DFT results

Task: estimate the rVV10 result for Hf3S3Se2Te (Cm).
Answer: volume of the unit cell 458.2 Å³, number of atoms in the cell 18 and volume per atom 25.46 Å³

Task: estimate the r2SCAN result for CrMnPt14 (P4/mmm).
Answer: volume of the unit cell (Z = 1) 241.4 Å³

Task: estimate the optB88-vdW result for rocksalt baria.
Answer: volume of the unit cell 170.2 Å³ and number of atoms in the cell 8

Q: What does LDA give for AlBN2 (Pm)?
A: The volume of the unit cell is 36.77 Å³, the number of atoms in the cell is 4 and the volume per atom is 9.194 Å³.

Task: estimate the r2SCAN+U result for Tl2PaUO6 (Fm-3m).
Answer: volume of the unit cell 660.8 Å³, number of formula units Z 4 and volume per atom 16.52 Å³

Task: estimate the MACE-MPA-0 (machine-learned potential) result for α-Sr2CrO4 (remark: not the ground state).
Answer: volume of the unit cell (Z = 2) 189.1 Å³

Task: estimate the LDA result for zirconium(IV) silicate (ZrSiO4) (Amm2).
Answer: volume of the unit cell (Z = 4) 546.8 Å³

Task: estimate the SevenNet-l3i5+D3(BJ) (machine-learned potential) result for BaSb2B2O7 (R32).
Answer: volume of the unit cell (hexagonal axes, 36 atoms) 503.6 Å³ and volume per atom 13.99 Å³